Calculated properties

* Fe2TlTe3 in Cmcm, spins up-up-down-down: r²SCAN (remark: doubtful) total energy with respect to the ferromagnetically initialised state -61.73 meV per Fe atom